Calculated properties

With DFT-r2SCAN, we obtain for orthorhombic SrBaSi (#62) a unit-cell volume (Z = 4) of 434.0 Å³.
Calculations on C9H3Cl3O3 (P212121) with r2SCAN+rVV10 yield a cell volume V (Z = 4) of 975.6 Å³ and a volume per atom of 13.55 Å³.
Calculations on orthorhombic CaO₂ (#71) with optB88-vdW yield a unit cell volume (Z = 2) of 77.88 Å³.
Calculations on tetragonal InBe₂CuTe₄ (#82) with DFT-r2SCAN yield a volume of the conventional unit cell (Z = 2) of 419.4 Å³ and a volume per atom of 26.21 Å³.
With DFT (LDA), we obtain for Au3Cu2BiIn2Sn (P3m1) a unit cell volume (9 atoms) of 191.6 Å³.
With PBE+D3(BJ), we obtain for hexagonal NaCl (#194) a unit cell volume of 108.9 Å³, a number of formula units Z of 2 and a volume per atom of 27.22 Å³.
Calculations on HfZrGe2O8 (Pm) with DFT-PBEsol (remark: doubtful) yield a volume of the conventional unit cell of 214.6 Å³, a number of atoms in the cell of 12 and a volume per atom of 17.88 Å³.
With r2SCAN+rVV10, we obtain for hexagonal In₂GeTe₄ (#194) a unit-cell volume of 422.4 Å³ and a number of formula units Z of 2.
With DFT-PBE, we obtain for tetragonal BiSnSbS₄ (#119) a cell volume (14 atoms) of 361.4 Å³.
With PET-OMAD-S (machine-learned potential), we obtain for orthorhombic In₂BP₃ (#44) a volume of the unit cell of 238.1 Å³ and a number of atoms in the cell of 12.
Calculations on hexagonal Ni2In (P63/mmc) with SevenNet-0 (machine-learned potential) yield a conventional cell volume (6 atoms) of 84.24 Å³ and a volume per atom of 14.04 Å³.
With DFT-r2SCAN, we obtain for Hf2MoWO10 (Pm) a volume of the conventional unit cell of 179.8 Å³, a number of formula units Z of 1 and a volume per atom of 12.84 Å³.
With DFT (LDA), we obtain for CuPt-ordered In₀.₅Ga₀.₅Sb (#160) a unit cell volume (hexagonal axes, 12 atoms) of 369.2 Å³.
Calculations on RhAu5 (C2/m) with DFT-r2SCAN yield a cell volume V of 202.5 Å³ and a number of atoms in the cell of 12.
Calculations on trigonal Ge₄Sn₂S₃Te₃ (#156) with DFT-PBEsol yield a volume of the conventional unit cell (Z = 1) of 289.1 Å³.
With r2SCAN+rVV10, we obtain for orthorhombic UCrBaO₇ (#63) a unit-cell volume (Z = 4) of 528.0 Å³ and a volume per atom of 13.20 Å³.
With DFT-r2SCAN, we obtain for monoclinic Pd₃Rh (#12) a unit cell volume of 117.3 Å³, a number of formula units Z of 2 and a volume per atom of 14.66 Å³.
With DFT-PBEsol, we obtain for lithium niobite (NbLiO₂) a cell volume (Z = 2) of 75.22 Å³.
With DFT-HSE06, we obtain for orthorhombic CuRhAs (#62) a unit cell volume (12 atoms) of 176.2 Å³ and a volume per atom of 14.68 Å³.
With DFT-PBEsol, we obtain for rhombohedral ordered PbS₀.₂₅Te₀.₇₅ (#160) a cell volume V (hexagonal axes, 24 atoms) of 776.7 Å³ and a volume per atom of 32.36 Å³.
Calculations on tetragonal InCuPt₂ (#123) with DFT-r2SCAN yield a unit cell volume (4 atoms) of 61.40 Å³ and a volume per atom of 15.35 Å³.
Calculations on tetragonal La₃Si₂C₂ (#139) with HISS yield a volume of the unit cell of 301.6 Å³ and a number of atoms in the cell of 14.
With DFT-r2SCAN, we obtain for orthorhombic Al₄IrPdLa₂ (#38) a cell volume (Z = 2) of 340.3 Å³ and a volume per atom of 21.27 Å³.
With r2SCAN+rVV10, we obtain for monoclinic Ti₂O₇C₂ (#10) a cell volume of 149.9 Å³ and a number of formula units Z of 1.